DFT results

Calculations on p-type conduction in SrCuSF (space group P4/nmm, #129) with HSE06 + spin-orbit coupling yield a Seebeck coefficient at 600 K (doping 1e+18 per cm³) of 710 μV/K, a Seebeck coefficient at 600 K (doping 1e+19 per cm³) of 511 μV/K, a Seebeck coefficient at 600 K (doping 1e+20 per cm³) of 313 μV/K and a Seebeck coefficient at 600 K (doping 1e+21 per cm³) of 118 μV/K. Calculations on lithium beryllium phosphide (LiBeP) (space group P4/nmm, #129) with DFT-HSE06 yield a calculated least direct gap of 2.24 eV.